First-principles data

DFT (r2SCAN) run on scheelite-type SrZnF4 finished: unit cell volume (24 atoms) = 344.9 Å³, volume per atom = 14.37 Å³
PET-MAD-S 1.6 (machine-learned potential) run on FrK2TaO4 (I-42m) finished: unit cell volume (Z = 2) = 355.0 Å³
PET-OMat-S (machine-learned potential) run on NiCu2Zn3 (P4/mmm) finished: unit cell volume (6 atoms) = 75.88 Å³, volume per atom = 12.65 Å³
hybrid DFT (HSE06) run on NaVWI6 (P4_2/m) finished: unit cell volume (18 atoms) = 661.0 Å³, volume per atom = 36.72 Å³
r2SCAN+rVV10 run on Zn11SnTe8Se4 (P1) finished: unit cell volume (24 atoms) = 644.4 Å³
DFT (r2SCAN) run on LiRhP (P4/nmm) finished: unit cell volume = 89.82 Å³, number of atoms in the cell = 6
PET-OMat-S+D3(BJ) (machine-learned potential) run on Sb2SeTe2 (R3m) finished: unit cell volume (hexagonal axes) = 447.3 Å³, number of atoms in the cell = 15, volume per atom = 29.82 Å³
hybrid DFT (HSE06) run on Cs2ZrSe3 (Cmcm) finished: unit cell volume (Z = 4) = 917.7 Å³
MS-PBEl run on Ba2TeSe (P4/mmm) finished: unit cell volume = 142.5 Å³, number of formula units Z = 1
r2SCAN+U run on MgNiO2 (Fd-3m) finished: unit cell volume (Z = 16) = 590.1 Å³
r2SCAN+rVV10 run on KY14Zr7Ni14Si14Cl14 (P-3) finished: unit cell volume = 1383 Å³, number of atoms in the cell = 64
DFT (r2SCAN) run on MgPt4P6 (C2/c) finished: unit cell volume (44 atoms) = 735.7 Å³, volume per atom = 16.72 Å³
r2SCAN+rVV10 run on Bi2GeTeSe3 (R3m) finished: unit cell volume (hexagonal axes, Z = 3) = 594.7 Å³, volume per atom = 28.32 Å³
PET-OMat-S (machine-learned potential) run on SrAu2InSn (Imm2) finished: unit cell volume = 258.8 Å³, number of atoms in the cell = 10
PET-OMat-S (machine-learned potential) run on LiZnP (F-43m) finished: unit cell volume (Z = 4) = 190.1 Å³, volume per atom = 15.84 Å³
PET-OMAD-S (machine-learned potential) run on MgHg2Te3 (I-4m2) finished: unit cell volume = 410.1 Å³, number of atoms in the cell = 12, volume per atom = 34.17 Å³
MACE-MPA-0 (machine-learned potential) run on Au2Pb (Fd-3m) finished: unit cell volume = 539.6 Å³, number of formula units Z = 8
DFT-PBE run on PdNiTl (Pnma) finished: unit cell volume = 196.2 Å³, number of formula units Z = 4, volume per atom = 16.35 Å³
SevenNet-0 (machine-learned potential) run on PbCaTi2O6 (I-42m) finished: unit cell volume (20 atoms) = 240.5 Å³
r2SCAN+rVV10 run on Ti2V2C3 (R-3m) finished: unit cell volume (hexagonal axes) = 218.6 Å³, number of atoms in the cell = 21
DFT-PBEsol run on PtFe3 (R-3m) finished: unit cell volume (hexagonal axes) = 151.5 Å³, number of atoms in the cell = 12
DFT-PBE run on Sr3In (Fm-3m) finished: unit cell volume = 650.1 Å³, number of formula units Z = 4, volume per atom = 40.63 Å³
DFT-PBEsol run on CaSiOSe2 (P2_12_12_1) finished: unit cell volume (20 atoms) = 428.0 Å³, volume per atom = 21.40 Å³
DFT-PBEsol run on TiNbGe2 (Cmmm) finished: unit cell volume (Z = 2) = 128.2 Å³